First-principles data

When trigonal SrCaO2 (P-3m1, no. 164) is calculated with AM05 (remark: doubtful: it includes the strain energy of another functional's geometry), the total energy minus that of the P-3m1 configuration in which 25% of pairs are unlike is 0.619 meV per atom.